First-principles data

GaLa2Rh2 (C2/c, monoclinic) was studied in DFT-r2SCAN, where its electrons per atom (filled shells, La 5d) equals 2.1, its band centre from the Fermi level (filled shells, La 5d) equals -2.35 eV, its electrons per atom (filled shells, La 4f) equals 0.2, its band centre from the Fermi level (filled shells, La 4f) equals -1.88 eV, its electrons per atom (filled shells, Rh 4d) equals 8.3 and its band centre from the Fermi level (filled shells, Rh 4d) equals -2.43 eV.
Within DFT-r2SCAN, Ba2O6Sc2Sr (I4/mmm, tetragonal) is found to have a shear modulus of 53 GPa and a Young's modulus of 136 GPa.
Within r2SCAN+rVV10, C14H14N2O4Zn (P-1, triclinic) is found to have a mean Bader charge (N) of -1.33 e, a mean Bader charge (H) of 0.08 e, a mean Bader charge (Zn) of 1.38 e, a mean Bader charge (C) of 0.38 e and a mean Bader charge (O) of -1.28 e.
Within r2SCAN shifted to the HSE06 gap, B6Sb (R-3m) is found to have an onset of direct absorption at 1 per μm of 3.58 eV, a calculated onset above band gap of 0.66 eV, an onset of direct absorption at 10 per μm of 3.87 eV, a direct absorption at 589 nm of 0.00 per μm and an efficiency of an ideal solar cell 0.5 μm thick by direct absorption of 1.1 %.
Within PET-OMAD-S (machine-learned potential), ordered Sn3CdTe0.5Se3.5 (I4/mmm, tetragonal) is found to have a volume of 25.9 Å³/atom.
Within r2SCAN+SOC, electrons in HfZrO4 (Cmmm) is found to have a Seebeck coefficient at 900 K (doping 1e+18 per cm³) of -766 μV/K, a Seebeck coefficient at 900 K (doping 1e+19 per cm³) of -567 μV/K, a Seebeck coefficient at 900 K (doping 1e+20 per cm³) of -371 μV/K and a Seebeck coefficient at 900 K (doping 1e+21 per cm³) of -190 μV/K.
CuInO3SSr2 (P4/nmm, tetragonal) was studied in DFT-r2SCAN, where its field gradient Vzz (Cu) equals 1.24 ×10²¹ V/m², its field gradient's asymmetry (Cu) equals 0.00, its quadrupole coupling size (Cu) equals 6.57 MHz, its highest NQR line (Cu) equals 3.29 MHz, its field gradient Vzz (In) equals 9.03 ×10²¹ V/m² and its field gradient's asymmetry (In) equals 0.00.
Within DFT-r2SCAN, the (2-1-11) surface of B2BiFO4 (P32, trigonal) (outermost layer O, subsurface O and O, from the bulk band edges) is found to have a surface electron affinity of 2.39 eV.
La15GdO24 (C2) was studied in DFT-r2SCAN, where its nearest neighbours (Gd–O) equals 2.32 Å and its nearest neighbours (La–O) equals 2.40 Å.
MgTe4Y2 (Fd-3m, cubic) was studied in r2SCAN+rVV10, where its mean Bader charge (Y) equals 1.88 e, its mean Bader charge (Mg) equals 1.61 e and its mean Bader charge (Te) equals -1.34 e.
Eu2GeN2O2 (P-3m1) was studied in DFT-PBEsol, where its density equals 6.464 g/cm³, its mean distance to the nearest neighbour equals 2.025 Å, its lattice constant a equals 3.777 Å, its lattice constant c equals 9.078 Å and its mean distance from the Ge site to its 2 nearest neighbours equals 1.691 Å.
InPO4·H2O (P-1, triclinic) was studied in DFT-HSE06, where its calculated least direct gap equals 5.70 eV.